AlGa2BaSi (Imm2) by r2SCAN meta-GGA (remark: metallic, and in good metals electrons carry most of the heat) -> bulk over shear modulus 1.45, longitudinal sound speed 4.74 km/s, transverse sound speed 2.84 km/s, mean sound speed 3.14 km/s, Debye temperature 334 K, minimum lattice thermal conductivity 0.74 W/(m K)
SnIn3Rh4 (I4/mmm) by r2SCAN meta-GGA (remark: metallic, and in good metals electrons carry most of the heat) -> bulk over shear modulus 2.72, longitudinal sound speed 4.80 km/s, transverse sound speed 2.39 km/s, mean sound speed 2.68 km/s, Debye temperature 313 K, minimum lattice thermal conductivity 0.82 W/(m K)